Calculated properties

According to r2SCAN+DMFT on the frontier bands at 600 K, paramagnetic, AcVO3 in Imma (bands: r2scan, kelvin: 600) has a gap of the paramagnet by DMFT on the frontier bands of 1.3 eV and a lasting local moment by DMFT on the frontier bands of 2 μB.